First-principles data

Formula  Symmetry  Theory  Remark  Total spin moment [μB/formula unit]
B2CNi2Tm  #139  DFT-PBE  4f moments left out  0.00